Computed values

MoCr4Al (space group F-43m) | PBEsol+DMFT | γ: 10.656 mJ/(mol K²)
L12 Ni3Al, under biaxial strain of +3.6% in the (110) plane, other dimensions fixed | PBEsol+DMFT | γ: 24.296 mJ/(mol K²); vs measured: unstrained Ni3Al (Cu3Au type, Pm-3m): Sommerfeld coefficient = 10.74 ×10⁻⁴ k_B/K per atom (zero field, fit with T^2 ln T spin-fluctuation term, heat capacity)